{"compound": "Rb2YScTe4", "space_group": "P2/m", "system": "substitutional F impurity at the Te site, site 2m at 0.24 0 0.7", "method": "r²SCAN+rVV10 with HSE06 band edges", "transition level above valence band (+1/0) [eV]": 1.70, "transition level below conduction band (+1/0) [eV]": 0.06}
{"compound": "RhAg8", "space_group": "I4/mmm", "system": "neutral Ag vacancy (next to 10 Ag and 2 Rh), 27-atom cell, Rh-rich", "method": "DFT (r2SCAN)", "defect formation energy [eV]": 1.3}
{"compound": "diindium trioxide", "space_group": "Pnma", "system": "electron transport", "method": "r²SCAN + SOC", "remark": "The undoped crystal's own electrons and holes change the coefficient by 10 μV/K or more up to 10¹⁸ per cm³ at 900 K, and the second set's often at heavier doping and lower temperature too. Those values hang on the gap, and on giving electrons and holes the same relaxation time. r2SCAN usually makes a gap too narrow. HSE06 gives these bands a gap of 1.68 eV", "Seebeck coefficient at 900 K (doping 1e+18 per cm³) [μV/K]": -376, "Seebeck coefficient at 900 K (doping 1e+19 per cm³) [μV/K]": -208, "Seebeck coefficient at 900 K (doping 1e+20 per cm³) [μV/K]": -73}
{"compound": "Ca2LaPd2", "space_group": "P21/m", "method": "DFT (r2SCAN)", "interband ε2 (3 eV)": 7.7, "interband ε2 (5 eV)": 4.5}
{"compound": "Cd3HgTe4", "space_group": "Fmm2", "method": "hybrid DFT (HSE06)", "calculated smallest direct gap [eV]": 1.079, "hole mass (harmonic mean over directions) [m_e]": 0.177, "experimental value": "Cd0.75Hg0.25Te (alloy, F-43m): optical gap = 1.03 eV (film, electrodeposited, annealed at 300 C, optical absorption)"}
{"compound": "film of Ir(111) on Y2Si2O7(110) (thortveitite type)", "method": "r²SCAN+rVV10 with HSE06 band edges", "electron barrier [eV]": 3.03}
{"compound": "Pd8Te", "space_group": "I4/mmm", "system": "(100) surface, 8.3 Å film", "method": "DFT (r2SCAN)", "density of states within about 0.2 eV of the Fermi level [states/eV per atom]": 1.122}
{"compound": "terbium sesquiselenide", "space_group": "Pnma", "method": "Boltzmann equation in the hybrid HSE06", "share of the lattice thermal conductivity that is tunnelling between modes at 300 K by the Boltzmann equation in HSE06 [%]": 9.03, "ratio of the lattice thermal conductivity in HSE06 at 300 K in the best direction to that in the worst": 1.55, "lattice thermal conductivity in HSE06 at 300 K in the worst direction [W/(m K)]": 1.80, "mean width of the phonons, as a share of their frequency, in HSE06 at 300 K [%]": 1.4, "mean lattice thermal conductivity at 300 K by the Boltzmann equation in HSE06 [W/(m K)]": 2.16}
{"compound": "ZrTe2", "space_group": "R-3m", "system": "at 1.5 GPa", "method": "DFT (LDA)", "volume [Å³/atom]": 29}
{"compound": "Sc2Ni2Pd", "space_group": "P4/mbm", "method": "DFT (r2SCAN)", "width of hyperbolic range [eV]": 0.00, "mean interband ε2 from 800 to 2500 nm": 41}
{"compound": "Ca2Ir2Al3", "space_group": "C2/m", "method": "DFT (r2SCAN)", "width of hyperbolic range [eV]": 0.00, "mean interband ε2 from 800 to 2500 nm": 32}
{"compound": "Mn3Fe4V6O24", "space_group": "P-1", "method": "hybrid DFT (HSE06)", "electronic permittivity": 4.55, "refractive index": 2.13, "birefringence": 0.058, "reflectance below the gap": 0.131, "electronic polarisability [Å³ per formula unit]": 60.9}
{"compound": "MnPt9Ge2", "space_group": "P4/mmm", "method": "r²SCAN + SOC", "magnetic anisotropy constant [MJ/m³]": 0.16, "magnetic anisotropy energy [meV per magnetic atom]": 0.18}
{"compound": "Hf2MoB2", "space_group": "P4/mbm", "method": "DFT (r2SCAN)", "nearest neighbours (B–B) [Å]": 1.84, "nearest neighbours (Hf–B) [Å]": 2.52, "nearest neighbours (Mo–B) [Å]": 2.58}
{"compound": "CdZn3O4", "space_group": "P3m1", "method": "DFT (r2SCAN)", "volume [Å³/atom]": 13}
{"compound": "Ga7P5Sb2", "space_group": "R3m", "method": "PET-OMat-S (machine-learned potential)", "lowest optical phonon at the zone centre (negative if imaginary) [cm⁻¹]": 30.08, "mean lattice thermal conductivity at 300 K [W/(m K)]": 12.70, "lattice thermal conductivity across the c axis at 300 K [W/(m K)]": 14.76, "lattice thermal conductivity along the c axis at 300 K [W/(m K)]": 8.582, "mean lattice thermal conductivity at 300 K with a single isotope of each element [W/(m K)]": 12.97}